DFT results

crystal	symmetry	theory	largest absolute integrated magnetization in any Mo atomic sphere [μB]
TaMo₂O₈	Cm	HSE06	0.38